Calculated properties

When PdF2-type magnesium difluoride is calculated with r2SCAN0, the total spin moment is 0.00 μB per formula unit.
When rhombohedral Y2Ge2Te (R-3m, #166) is calculated with r2SCAN+rVV10, the magnetic moment per formula unit is 0.00 μB.